We ran GLLB-SC on BAlN2 (P3m1) and found that its harmonic average of the effective mass of holes over crystal directions is 0.831 m₀. When PbSn$_{2}$SeI$_{4}$ (I4/mcm, No. 140) is calculated with r2SCAN+rVV10, the ρ is 6.49 g/cc and the cohesive energy per atom is 2.81 eV/atom.